Calculated properties

When cubic LiTl$_2$LuF$_6$ (No. 225) (compare: mixture) is calculated with RPBE against the same mixture, the RPBE formation energy with respect to the mixture of competing phases is 21 meV/atom.